First-principles data

| Compound | Functional | ΔE_ads(OH) at the HSE06-D4 level [eV] |
|---|---|---|
| (01-12)-oriented 3R-copper aluminum oxide surface | the study of adsorption in HSE06+D4 (starting from r2SCAN's structures) | 0.78 |